Computed values

Compound; Space group; System; Method; Result; experiment
BaGd2NiO5; Immm; -; DFT-HSE06; calculated direct gap Eg^dir 3.79 eV; -
trigonal GaIn2HgS3; P-3m1, #164; -; HSE06+D3; "calculated direct gap Eg^dir 0.94 eV; calculated band gap with SOC 0.21 eV; D_calc 5.68 g/cc; energy above the convex hull of competing phases 98 meV per atom"; -
orthorhombic ordered Mg0.4Zn0.6O; Imm2, #44; -; DFT-PBEsol; "orientationally averaged electronic relative permittivity εr,∞ 4.086; orientationally averaged refractive index in the long-wavelength limit 2.021"; -
tetragonal Ru2MgSb2; I4/mmm, #139; 99Ru Mössbauer spectroscopy; DFT-r2SCAN; "ruthenium isomer shift referenced to metallic ruthenium -0.70 mm/s; Ru quadrupole interaction eQV_zz -0.03 mm/s; Ru-site Vzz -0.41 ×10²¹ V/m²; ηQ(Ru) 0.00"; -
monoclinic InCs6P3; P2_1/m, #11; -; r2SCAN+rVV10; "mean Bader basin volume V_Bader of Cs 36.5 Å³; mean Bader basin volume V_Bader of In 25.7 Å³; mean Bader basin volume V_Bader of P 41.6 Å³"; -
rhombohedral SnAu5; R32, #155; -; isotropic Eliashberg theory in r2SCAN; isotropic Eliashberg Tc (r2SCAN) 0.8 K; superconducting temperature = 1.1 K
orthorhombic AuPd4W; Pmmm, #47; -; DFT-PBEsol; frequency of the lowest Γ-point optical mode (negative values denote imaginary frequencies) 67.40 cm-1; -
orthorhombic Ag3PS4; Pmn2_1, #31; negative charge carriers (e⁻); HSE06 with spin–orbit coupling; "300 K Seebeck coefficient when doped to 1e+18 carriers per cubic centimeter -317 μV/K; 300 K Seebeck coefficient when doped to 1e+19 carriers per cubic centimeter -138 μV/K; 300 K Seebeck coefficient when doped to 1e+20 carriers per cubic centimeter -38 μV/K"; -
tetragonal InPt7Ge2; I4/mmm, #139; -; DFT-r2SCAN; "platinum 5d occupation number per atom 9.0; EF-referenced center of mass of the occupied Pt 5d partial DOS -3.42 eV; indium 5s occupation number per atom 1.1; EF-referenced center of mass of the occupied In 5s partial DOS -6.82 eV; indium 5p occupation number per atom 2.1; EF-referenced center of mass of the occupied In 5p partial DOS -4.60 eV"; -
Ga3NP2; Imm2; +1.6% biaxial strain in the (001) plane; MS-PBEl; volume per atom 17 Å³/atom; -
BaTiTeO6; P312; -; DFT-r2SCAN; "distance to the convex hull 0.0 meV per atom; cohesive energy Ec 5.35 eV/atom; D_calc 4.98 g/cc; SOC-corrected formation energy -2.445 eV/atom"; -
Co2VSi; Fm-3m; -; DFT-r2SCAN; "F_vib including zero-point energy at 50 K 45 meV per atom; F_vib including zero-point energy at 100 K 44 meV per atom; F_vib including zero-point energy at 200 K 34 meV per atom; F_vib including zero-point energy at 298 K 14 meV per atom; F_vib including zero-point energy at 600 K -88 meV per atom; F_vib including zero-point energy at 1000 K -282 meV per atom"; -